DFT results

| Compound | Symmetry | Functional | Result |
|---|---|---|---|
| Sc3NiGa3Sn2 | P-62m | DFT (r2SCAN) | Sc 3d PDOS at EF (states/eV/Sc atom) 0.86; Ni 3d PDOS at EF (states/eV/Ni atom) 0.96; Ga 4s PDOS at EF (states/eV/Ga atom) 0.098; Ga 4p PDOS at EF (states/eV/Ga atom) 0.22; Sn 5s PDOS at EF (states/eV/Sn atom) 0.029; Sn 5p PDOS at EF (states/eV/Sn atom) 0.25 |
| Sc11Pt4In9 | Cmmm | DFT (r2SCAN) | Sc 3d PDOS at EF (states/eV/Sc atom) 0.55; Pt 5d PDOS at EF (states/eV/Pt atom) 0.11; In 5s PDOS at EF (states/eV/In atom) 0.026; In 5p PDOS at EF (states/eV/In atom) 0.20 |
| ZrTaZn4 | F-43m | DFT (r2SCAN) | Zr 4d PDOS at EF (states/eV/Zr atom) 0.82; Ta 5d PDOS at EF (states/eV/Ta atom) 1.31; Zn 3d PDOS at EF (states/eV/Zn atom) 0.015 |
| Sr2Au4In3Ga | P-4m2 | DFT (r2SCAN) | Sr 4d PDOS at EF (states/eV/Sr atom) 0.51; Au 5d PDOS at EF (states/eV/Au atom) 0.085; In 5s PDOS at EF (states/eV/In atom) 0.057; In 5p PDOS at EF (states/eV/In atom) 0.58; Ga 4s PDOS at EF (states/eV/Ga atom) 0.061; Ga 4p PDOS at EF (states/eV/Ga atom) 0.50 |
| V11W2 | R-3m | DFT (r2SCAN) | V 3d PDOS at EF (states/eV/V atom) 0.53; W 5d PDOS at EF (states/eV/W atom) 0.39 |
| Nb4AuAl | Cmmm | DFT (r2SCAN) | Nb 4d PDOS at EF (states/eV/Nb atom) 0.87; Au 5d PDOS at EF (states/eV/Au atom) 0.14; Al 3p PDOS at EF (states/eV/Al atom) 0.36 |
| La4IrGe3 | Pmm2 | DFT (r2SCAN) | La 5d PDOS at EF (states/eV/La atom) 0.80; La 4f PDOS at EF (states/eV/La atom) 0.096; Ir 5d PDOS at EF (states/eV/Ir atom) 0.43; Ge 4s PDOS at EF (states/eV/Ge atom) 0.032; Ge 4p PDOS at EF (states/eV/Ge atom) 0.41 |
| Sc4In2CN | P-3m1 | DFT (r2SCAN) | Sc 3d PDOS at EF (states/eV/Sc atom) 0.64; In 5s PDOS at EF (states/eV/In atom) 0.053; In 5p PDOS at EF (states/eV/In atom) 0.32; C 2p PDOS at EF (states/eV/C atom) 0.016; N 2p PDOS at EF (states/eV/N atom) 0.030 |
| MgFe3Ru3P4 | P-6m2 | DFT (r2SCAN) | Fe 3d PDOS at EF (states/eV/Fe atom) 0.85; Ru 4d PDOS at EF (states/eV/Ru atom) 0.71; P 3p PDOS at EF (states/eV/P atom) 0.16 |
| Sc3GaAl3 | Imm2 | DFT (r2SCAN) | Sc 3d PDOS at EF (states/eV/Sc atom) 0.79; Ga 4s PDOS at EF (states/eV/Ga atom) 0.022; Ga 4p PDOS at EF (states/eV/Ga atom) 0.19; Al 3p PDOS at EF (states/eV/Al atom) 0.20 |
| Ta5Nb2Mn | Pbam | DFT (r2SCAN) | Ta 5d PDOS at EF (states/eV/Ta atom) 0.87; Nb 4d PDOS at EF (states/eV/Nb atom) 0.89; Mn 3d PDOS at EF (states/eV/Mn atom) 1.02 |
| Mg2Pd5GeSi2 | P4/mbm | DFT (r2SCAN) | Pd 4d PDOS at EF (states/eV/Pd atom) 0.23; Ge 4s PDOS at EF (states/eV/Ge atom) 0.11; Ge 4p PDOS at EF (states/eV/Ge atom) 0.46; Si 3p PDOS at EF (states/eV/Si atom) 0.50 |
| Ti4V3Mo4 | C2/m | DFT (r2SCAN) | Ti 3d PDOS at EF (states/eV/Ti atom) 0.89; V 3d PDOS at EF (states/eV/V atom) 0.97; Mo 4d PDOS at EF (states/eV/Mo atom) 0.53 |
| Zr2Pd9Ag | P4/mmm | DFT (r2SCAN) | Zr 4d PDOS at EF (states/eV/Zr atom) 0.25; Pd 4d PDOS at EF (states/eV/Pd atom) 0.31; Ag 4d PDOS at EF (states/eV/Ag atom) 0.093 |
| Ce5Si3 | I4/mcm | DFT (r2SCAN) | Ce 5d PDOS at EF (states/eV/Ce atom) 0.69; Ce 4f PDOS at EF (states/eV/Ce atom) 1.00; Si 3p PDOS at EF (states/eV/Si atom) 0.10 |
| Y4In5Ga2 | P2/m | DFT (r2SCAN) | Y 4d PDOS at EF (states/eV/Y atom) 0.79; In 5s PDOS at EF (states/eV/In atom) 0.043; In 5p PDOS at EF (states/eV/In atom) 0.30; Ga 4s PDOS at EF (states/eV/Ga atom) 0.023; Ga 4p PDOS at EF (states/eV/Ga atom) 0.25 |
| CaZnSi | Pnma | DFT (r2SCAN) | Ca 3d PDOS at EF (states/eV/Ca atom) 0.14; Zn 3d PDOS at EF (states/eV/Zn atom) 0.005; Si 3p PDOS at EF (states/eV/Si atom) 0.14 |
| SnIrSe4 | C2/m | r2SCAN+rVV10 | Sn 5s PDOS at EF (states/eV/Sn atom) 0.013; Sn 5p PDOS at EF (states/eV/Sn atom) 0.064; Ir 5d PDOS at EF (states/eV/Ir atom) 0.89; Se 4p PDOS at EF (states/eV/Se atom) 0.68 |
| Hf2TiC2 | Pmmn | DFT (r2SCAN) | Hf 5d PDOS at EF (states/eV/Hf atom) 0.30; Ti 3d PDOS at EF (states/eV/Ti atom) 1.09; C 2p PDOS at EF (states/eV/C atom) 0.068 |
| MnAu5Zn6 | Immm | DFT (r2SCAN) | Mn 3d PDOS at EF (states/eV/Mn atom) 0.50; Au 5d PDOS at EF (states/eV/Au atom) 0.061; Zn 3d PDOS at EF (states/eV/Zn atom) 0.005 |
| Ti6O2N | P-31m | DFT (r2SCAN) | Ti 3d PDOS at EF (states/eV/Ti atom) 0.89; O 2p PDOS at EF (states/eV/O atom) 0.065; N 2p PDOS at EF (states/eV/N atom) 0.080 |
| La2AuZn2 | C2/m | DFT (r2SCAN) | La 5d PDOS at EF (states/eV/La atom) 1.03; La 4f PDOS at EF (states/eV/La atom) 0.13; Au 5d PDOS at EF (states/eV/Au atom) 0.063; Zn 3d PDOS at EF (states/eV/Zn atom) 0.009 |
| Ni21Sn2B6 | Fm-3m | DFT (r2SCAN) | Ni 3d PDOS at EF (states/eV/Ni atom) 0.62; Sn 5s PDOS at EF (states/eV/Sn atom) 0.051; Sn 5p PDOS at EF (states/eV/Sn atom) 0.24; B 2p PDOS at EF (states/eV/B atom) 0.19 |
| Ca4Mn3TiO10 | P1 | r2SCAN+U | Ca 3d PDOS at EF (states/eV/Ca atom) 0.003; Mn 3d PDOS at EF (states/eV/Mn atom) 0.14; Ti 3d PDOS at EF (states/eV/Ti atom) 0.003; O 2p PDOS at EF (states/eV/O atom) 0.028 |